Crystal; Symmetry; Functional; Result
Cs2Nb3O5F7; #15; DFT (r2SCAN); "electrons per atom (filled shells, F 2p) 5.6; band centre from the valence band top (filled shells, F 2p) -3.01 eV"
Li2Cd(CO3)2; #148; r2SCAN+rVV10; "electrons per atom (filled shells, Cd 4d) 10; band centre from the valence band top (filled shells, Cd 4d) -6.17 eV; electrons per atom (filled shells, C 2p) 1.4; band centre from the valence band top (filled shells, C 2p) -6.19 eV; electrons per atom (filled shells, O 2p) 4.9; band centre from the valence band top (filled shells, O 2p) -3.35 eV"
Ba2CaPd3Bi4; #115; r2SCAN+rVV10; "electrons per atom (filled shells, Ba 5p) 6.0; band centre from the Fermi level (filled shells, Ba 5p) -13.74 eV; electrons per atom (filled shells, Pd 4d) 9.4; band centre from the Fermi level (filled shells, Pd 4d) -2.71 eV; electrons per atom (filled shells, Bi 6s) 1.8; band centre from the Fermi level (filled shells, Bi 6s) -10.84 eV"
Co5IrGa6; #65; DFT (r2SCAN); "electrons per atom (filled shells, Ga 4p) 2.3; band centre from the Fermi level (filled shells, Ga 4p) -4.71 eV"